Simulation summary

Within r²SCAN, HfPt6In (space group P4/mmm) is found to have an absolute value of the nuclear quadrupole coupling constant of indium of 34.2 MHz and an In NQR frequency ν_NQR (highest line) of 5.69 MHz.
argentojarosite (AgFe3(SO4)2(OH)6) was studied in r2SCAN+U, where its mean phonon frequency ⟨ω⟩ for Ag atoms equals 55 cm^-1, its mean phonon frequency ⟨ω⟩ for Fe atoms equals 246 cm^-1, its mean phonon frequency ⟨ω⟩ for H atoms equals 1664 cm^-1, its mean phonon frequency ⟨ω⟩ for S atoms equals 679 cm^-1 and its mean phonon frequency ⟨ω⟩ for O atoms equals 474 cm^-1.
the ZrPtGa(10-10) surface (space group P-62c) (top layer Zr, then Zr and 2 Pt) was studied in r²SCAN, where its WF equals 4.0 eV.
The complex formed by a B-on-Si substitution and a F-on-O substitution (B_Si–F_O) in zircon-type hafnium silicate was studied in r²SCAN, where its E(d = 3.3 Å) − E(nearest pair) for q = 0 (lowest found) equals 1.39 eV, its E(d = 3.53 Å) − E(nearest pair) for q = 0 (lowest found) equals 1.46 eV, its E(d = 3.99 Å) − E(nearest pair) for q = 0 (lowest found) equals 1.52 eV and its E(d = 4.34 Å) − E(nearest pair) for q = 0 (lowest found) equals 1.45 eV.
Ca2Ir3ZnAl4 (space group P-4m2) was studied in r²SCAN, where its width of the energy range where the principal components of Re ε differ in sign equals 0.00 eV and its average interband ε₂ between 800 and 2500 nm equals 49.
Sr2PuO5 (space group C2/c) was studied in r2SCAN+U, where its E_hull equals 0.0 meV per atom and its volumetric mass density equals 6.48 g/cm^3.
Within r2SCAN+SOC, Pb2Se5 (space group P1) (remark: The undoped crystal's own electrons and holes change the coefficient by 10 μV/K or more up to 10¹⁸ per cm³ at 300 K, up to 10¹⁹ at 600 K and up to 10²⁰ at 900 K, and the second set's often at heavier doping and lower temperature too. Those values, of which some even have their sign reversed, hang on the gap, and on giving electrons and holes the same relaxation time. r2SCAN usually makes a gap too narrow. HSE06 gives these bands a gap of 0.59 eV) is found to have a σ/τ in the direction of maximum conductivity at zero doping and T = 300 K of 0.055 ×10¹⁸ per Ω m s, a σ/τ in the direction of maximum conductivity at zero doping and T = 600 K of 1.8 ×10¹⁸ per Ω m s, a σ/τ in the direction of maximum conductivity at zero doping and T = 900 K of 7.9 ×10¹⁸ per Ω m s, a second-largest eigenvalue of the σ/τ tensor at zero doping and 300 K of 0.016 ×10¹⁸ per Ω m s, a second-largest eigenvalue of the σ/τ tensor at zero doping and 600 K of 0.39 ×10¹⁸ per Ω m s and a second-largest eigenvalue of the σ/τ tensor at zero doping and 900 K of 1.7 ×10¹⁸ per Ω m s.
HgZn2Se3 (space group Cc) was studied in HSE06, where its calculated band-gap energy equals 1.4 eV.